Formula; Symmetry; Method; Result
SnGeC; Cmmm; r2SCAN meta-GGA; cell volume (Z = 28) 1920 Å³
BaSb2O(BO3)2; Pnma; r2SCAN meta-GGA; "cell volume (Z = 4) 749.3 Å³; volume per atom 15.61 Å³"